Calculated properties

Task: estimate the DFT-r2SCAN result for CeBaN₂ (P6₃/mmc, hexagonal) (at 300 K).
Answer: intragranular κ_lat along the a axis (grain size 100 nm) 2.5 W m⁻¹ K⁻¹, phonon thermal conductivity in the b direction inside one 100 nm grain 2.5 W m⁻¹ K⁻¹ and intragranular κ_lat along the c axis (grain size 100 nm) 2.4 W m⁻¹ K⁻¹

Task: estimate the DFT-r2SCAN result for Ni7PdSi8 (P-1) (at 300 K) (remark: metallic, and in good metals electrons carry most of the heat; the lattice part leaves out scattering by electrons, so may be too high).
Answer: intragranular κ_lat along the a axis (grain size 100 nm) 4.3 W m⁻¹ K⁻¹, phonon thermal conductivity in the b direction inside one 100 nm grain 4.4 W m⁻¹ K⁻¹ and intragranular κ_lat along the c axis (grain size 100 nm) 4.0 W m⁻¹ K⁻¹

Task: estimate the DFT-r2SCAN result for AlMnGd₃S₇ (P6₃, hexagonal) (at 300 K).
Answer: intragranular κ_lat along the a axis (grain size 100 nm) 1.0 W m⁻¹ K⁻¹, phonon thermal conductivity in the b direction inside one 100 nm grain 1.0 W m⁻¹ K⁻¹ and intragranular κ_lat along the c axis (grain size 100 nm) 1.6 W m⁻¹ K⁻¹

Task: estimate the DFT-r2SCAN result for Fe₂Ca₁₁N₁₀ (Cm, monoclinic) (at 300 K).
Answer: intragranular κ_lat along the a axis (grain size 100 nm) 3.1 W m⁻¹ K⁻¹, phonon thermal conductivity in the b direction inside one 100 nm grain 2.1 W m⁻¹ K⁻¹ and intragranular κ_lat along the c axis (grain size 100 nm) 1.5 W m⁻¹ K⁻¹

Task: estimate the r²SCAN+U result for MnSb₂O₄ (P4₂/mbc, tetragonal) (at 300 K).
Answer: intragranular κ_lat along the a axis (grain size 100 nm) 1.9 W m⁻¹ K⁻¹, phonon thermal conductivity in the b direction inside one 100 nm grain 1.9 W m⁻¹ K⁻¹ and intragranular κ_lat along the c axis (grain size 100 nm) 2.8 W m⁻¹ K⁻¹

Task: estimate the r²SCAN+rVV10 result for Sc₂Te₃ (Immm, orthorhombic) (at 600 K).
Answer: intragranular κ_lat along the a axis (grain size 100 nm) 2.2 W m⁻¹ K⁻¹, phonon thermal conductivity in the b direction inside one 100 nm grain 2.4 W m⁻¹ K⁻¹ and intragranular κ_lat along the c axis (grain size 100 nm) 0.96 W m⁻¹ K⁻¹

Q: What does DFT-r2SCAN give for Ti₂Zn₂SrO₇ (Imm2, orthorhombic) (at 300 K)?
A: The intragranular κ_lat along the a axis (grain size 100 nm) is 5.5 W m⁻¹ K⁻¹, the phonon thermal conductivity in the b direction inside one 100 nm grain is 3.1 W m⁻¹ K⁻¹ and the intragranular κ_lat along the c axis (grain size 100 nm) is 3.6 W m⁻¹ K⁻¹.

Task: estimate the DFT-r2SCAN result for Sm₃SbO₃ (C2/m, monoclinic) (at 300 K).
Answer: intragranular κ_lat along the a axis (grain size 100 nm) 1.6 W m⁻¹ K⁻¹, phonon thermal conductivity in the b direction inside one 100 nm grain 2.9 W m⁻¹ K⁻¹ and intragranular κ_lat along the c axis (grain size 100 nm) 1.4 W m⁻¹ K⁻¹